Simulation summary

Crystal; Symmetry; Case; Method; Remark; Calculated energy gap [eV]
Ga2InN2As; P3m1; -; DFT-LDA; -; 0.00
AuInBi; P63mc; (11-20) surface, 9.0 Å film; rev-vdW-DF2; -; 0.00
rubidium tellurite; P321, No. 150; -; TASK; -; 4.82
ZrPtZnIn; -; (110) film, about 9 Å thick, with Sn for the outermost In; HSE06 hybrid DFT; -; 0.00
LuAlH6; R-3m, No. 166; -; DD-r2SCANH; -; 3.26
Cd6TeS5; P31m, No. 157; -; HSE06 hybrid DFT; -; 1.98
Zn2PaBr8; C2/m, No. 12; -; HSE06 hybrid DFT; -; 3.26
ErCu2ScTe4; P3m1, No. 156; -; HSE06 hybrid DFT; 4f levels left out; 0.95
Tl3MnSb2S6; P-1, No. 2; -; r2SCAN meta-GGA; -; 0.26
La4Pd3Rh; P-1, No. 2; -2% (001) biaxial strain; DFT (PBEsol); -; 0.00
Rh2Pt9Ag; P4/mmm, No. 123; -; r2SCAN meta-GGA; -; 0.00
FePd2Se2; Ibam; -; r2SCAN meta-GGA; -; 0.00